Simulation summary

zinc-blende CdSe (space group F-43m) | AM05 | unit cell volume: 232.4 Å³ | number of formula units Z: 4
MgPd₃Ni₂ (space group No. 164) | EAM (force field) | conventional cell volume (6 atoms): 90.17 Å³
Si₅Ge₆C (space group No. 6) | HSE06 | unit cell volume (Z = 1): 235.6 Å³ | volume per atom: 19.63 Å³
wurtzite SiGe (space group No. 186) | MACE-MPA-0 (machine-learned potential) | unit-cell volume: 87.49 Å³ | number of formula units Z: 2
Al2TaNbO8 (space group Cmmm) | MACE-MPA-0 (machine-learned potential) | unit cell volume: 255.7 Å³ | number of formula units Z: 2
WRu (space group No. 123) | PBEsol | volume of the unit cell (Z = 1): 29.07 Å³
InGaAsSb (space group P3m1) | PBEsol | conventional cell volume: 113.6 Å³ | number of atoms in the cell: 4
YbNi₂P₂ (space group No. 69) | HISS | unit cell volume (Z = 4): 273.9 Å³
Rh₇Ga₈ (space group No. 221) | r2SCAN | unit-cell volume (Z = 1): 212.2 Å³
Y₂AuAg₃ (space group No. 99) | PBEsol | cell volume: 122.6 Å³ | number of atoms in the cell: 6
CaLa2TiP4 (space group P2/m) | r2SCAN | unit cell volume: 186.9 Å³ | number of formula units Z: 1
Hf₃TaO (space group No. 221) | r2SCAN+SOC | conventional cell volume (Z = 1): 87.13 Å³
CuCrSbO₆ (space group No. 102) | r2SCAN+U | conventional cell volume (18 atoms): 184.3 Å³ | volume per atom: 10.24 Å³
CaMg2 (space group P63/mmc) | SCAN | volume of the conventional unit cell (12 atoms): 335.5 Å³
La2Ni2In (space group P4/mbm) | PBEsol | unit cell volume (10 atoms): 215.5 Å³
Mn8Co (space group I4/mmm) | r2SCAN | unit-cell volume (18 atoms): 253.1 Å³
Cs₃RbLi₂Sb₂ (space group No. 6) | PBEsol | unit cell volume (8 atoms): 327.6 Å³
La₁₁Ag₉Au₄ (space group No. 65) | r2SCAN | cell volume: 1287 Å³ | number of formula units Z: 2
CdZnS₂ (space group No. 115) | RPBE | unit-cell volume: 96.76 Å³ | number of formula units Z: 1
LiCuCl₃ (space group No. 36) | rev-vdW-DF2 | volume of the unit cell: 400.4 Å³ | number of formula units Z: 4
C₁₂H₁₄N₄O₈P₂ (space group No. 2) | r2SCAN+rVV10 | unit cell volume (Z = 2): 800.0 Å³
Pd6AuAl (space group I41/amd) | r2SCAN | unit cell volume (32 atoms): 481.0 Å³
VWCu₂ (space group No. 147) | r2SCAN | cell volume V (80 atoms): 1050 Å³
NaAg₃ZrSe₄ (space group No. 215) | HSE06 | conventional cell volume (9 atoms): 256.4 Å³